Computed values

We ran HSE06 on Ba2CaIrO6 (Fm-3m) and found that its magnetic moment is 0.00 μB/formula unit.
When CoFe4Sb4 (No. 87) is calculated with PBEsol, the magnetic moment is 8.01 μB/formula unit.